Compound & Space group & Theory & E_above_hull [meV/atom] & E_coh [eV/atom] & Density [g/cc] & Formation enthalpy with spin-orbit coupling [eV/atom] \\
\hline
monoclinic IBrCl₅ & C2, #5 & r2SCAN+rVV10 & 57 & 1.57 & 2.85 & -0.211 \\